Computed values

Al6ScY2 in P6/mmm | r2SCAN meta-GGA | bare plasma frequency ωpl 4.65 eV | root mean square (RMS) electron velocity on the Fermi surface 6.73 ×10⁵ m/s | product of electrical resistivity ρ and carrier mean free path λ 16.2 ×10⁻¹⁶ Ω m² | lowest free-carrier plasma energy 3.91 eV | ωp,max 5.86 eV | resistivity–mean free path product along the best axis 10.4 ×10⁻¹⁶ Ω m²
IrPd3B2 in Pm | r2SCAN meta-GGA | bare plasma frequency ωpl 4.81 eV | root mean square (RMS) electron velocity on the Fermi surface 6.86 ×10⁵ m/s | product of electrical resistivity ρ and carrier mean free path λ 15.0 ×10⁻¹⁶ Ω m² | lowest free-carrier plasma energy 3.59 eV | ωp,max 5.54 eV | resistivity–mean free path product along the best axis 11.2 ×10⁻¹⁶ Ω m²
InAgHfMg in P4mm | r2SCAN meta-GGA | bare plasma frequency ωpl 4.59 eV | root mean square (RMS) electron velocity on the Fermi surface 5.65 ×10⁵ m/s | product of electrical resistivity ρ and carrier mean free path λ 13.9 ×10⁻¹⁶ Ω m² | lowest free-carrier plasma energy 4.43 eV | ωp,max 4.90 eV | resistivity–mean free path product along the best axis 13.1 ×10⁻¹⁶ Ω m²
HfZrPt6 in P63/mmc | r2SCAN meta-GGA | bare plasma frequency ωpl 2.10 eV | root mean square (RMS) electron velocity on the Fermi surface 5.30 ×10⁵ m/s | product of electrical resistivity ρ and carrier mean free path λ 64.5 ×10⁻¹⁶ Ω m² | lowest free-carrier plasma energy 1.90 eV | ωp,max 2.44 eV | resistivity–mean free path product along the best axis 43.6 ×10⁻¹⁶ Ω m²
Au2Mg8Ge in Immm | r2SCAN meta-GGA | bare plasma frequency ωpl 4.78 eV | root mean square (RMS) electron velocity on the Fermi surface 7.68 ×10⁵ m/s | product of electrical resistivity ρ and carrier mean free path λ 18.0 ×10⁻¹⁶ Ω m² | lowest free-carrier plasma energy 4.42 eV | ωp,max 5.30 eV | resistivity–mean free path product along the best axis 15.0 ×10⁻¹⁶ Ω m²
TiMgY2N in P4/mmm | r2SCAN meta-GGA | bare plasma frequency ωpl 2.21 eV | root mean square (RMS) electron velocity on the Fermi surface 2.45 ×10⁵ m/s | product of electrical resistivity ρ and carrier mean free path λ 26.5 ×10⁻¹⁶ Ω m² | lowest free-carrier plasma energy 2.09 eV | ωp,max 2.43 eV | resistivity–mean free path product along the best axis 22.4 ×10⁻¹⁶ Ω m²
Ir2RuSc3 in P-3m1 | r2SCAN meta-GGA | bare plasma frequency ωpl 5.94 eV | root mean square (RMS) electron velocity on the Fermi surface 7.65 ×10⁵ m/s | product of electrical resistivity ρ and carrier mean free path λ 11.4 ×10⁻¹⁶ Ω m² | lowest free-carrier plasma energy 5.88 eV | ωp,max 5.97 eV | resistivity–mean free path product along the best axis 11.3 ×10⁻¹⁶ Ω m²
YSc4Ni5 in P4/mmm | r2SCAN meta-GGA | bare plasma frequency ωpl 5.02 eV | root mean square (RMS) electron velocity on the Fermi surface 5.14 ×10⁵ m/s | product of electrical resistivity ρ and carrier mean free path λ 10.5 ×10⁻¹⁶ Ω m² | lowest free-carrier plasma energy 2.95 eV | ωp,max 5.78 eV | resistivity–mean free path product along the best axis 8.09 ×10⁻¹⁶ Ω m²
Hf2NiSn in P21/m | r2SCAN meta-GGA | bare plasma frequency ωpl 3.64 eV | root mean square (RMS) electron velocity on the Fermi surface 4.06 ×10⁵ m/s | product of electrical resistivity ρ and carrier mean free path λ 16.0 ×10⁻¹⁶ Ω m² | lowest free-carrier plasma energy 2.64 eV | ωp,max 4.70 eV | resistivity–mean free path product along the best axis 10.0 ×10⁻¹⁶ Ω m²
C15 yttrium dialuminide | r2SCAN meta-GGA | bare plasma frequency ωpl 3.70 eV | root mean square (RMS) electron velocity on the Fermi surface 4.25 ×10⁵ m/s | product of electrical resistivity ρ and carrier mean free path λ 17.5 ×10⁻¹⁶ Ω m²
Zn4Cu15Ge in P4/mmm | r2SCAN meta-GGA | bare plasma frequency ωpl 7.40 eV | root mean square (RMS) electron velocity on the Fermi surface 9.39 ×10⁵ m/s | product of electrical resistivity ρ and carrier mean free path λ 8.73 ×10⁻¹⁶ Ω m² | lowest free-carrier plasma energy 7.07 eV | ωp,max 7.56 eV | resistivity–mean free path product along the best axis 8.34 ×10⁻¹⁶ Ω m²
InPt4Ni3 in Pmma | r2SCAN meta-GGA | bare plasma frequency ωpl 4.31 eV | root mean square (RMS) electron velocity on the Fermi surface 4.01 ×10⁵ m/s | product of electrical resistivity ρ and carrier mean free path λ 14.2 ×10⁻¹⁶ Ω m² | lowest free-carrier plasma energy 4.19 eV | ωp,max 4.51 eV | resistivity–mean free path product along the best axis 12.9 ×10⁻¹⁶ Ω m²
Zn5AuMg6 in P2/m | r2SCAN meta-GGA | bare plasma frequency ωpl 7.53 eV | root mean square (RMS) electron velocity on the Fermi surface 11.4 ×10⁵ m/s | product of electrical resistivity ρ and carrier mean free path λ 10.4 ×10⁻¹⁶ Ω m² | lowest free-carrier plasma energy 7.23 eV | ωp,max 7.81 eV | resistivity–mean free path product along the best axis 9.75 ×10⁻¹⁶ Ω m²
Zn3PdRh2Zr3 in P-62m | r2SCAN meta-GGA | bare plasma frequency ωpl 3.44 eV | root mean square (RMS) electron velocity on the Fermi surface 3.43 ×10⁵ m/s | product of electrical resistivity ρ and carrier mean free path λ 15.4 ×10⁻¹⁶ Ω m² | lowest free-carrier plasma energy 2.88 eV | ωp,max 4.35 eV | resistivity–mean free path product along the best axis 9.94 ×10⁻¹⁶ Ω m²
GaInAu2La in P4/nmm | r2SCAN meta-GGA | bare plasma frequency ωpl 4.69 eV | root mean square (RMS) electron velocity on the Fermi surface 5.80 ×10⁵ m/s | product of electrical resistivity ρ and carrier mean free path λ 13.8 ×10⁻¹⁶ Ω m² | lowest free-carrier plasma energy 3.30 eV | ωp,max 5.25 eV | resistivity–mean free path product along the best axis 11.3 ×10⁻¹⁶ Ω m²
AlAg6 in I4/mmm | r2SCAN meta-GGA | bare plasma frequency ωpl 7.22 eV | root mean square (RMS) electron velocity on the Fermi surface 11.3 ×10⁵ m/s | product of electrical resistivity ρ and carrier mean free path λ 11.3 ×10⁻¹⁶ Ω m² | lowest free-carrier plasma energy 7.14 eV | ωp,max 7.26 eV | resistivity–mean free path product along the best axis 10.7 ×10⁻¹⁶ Ω m²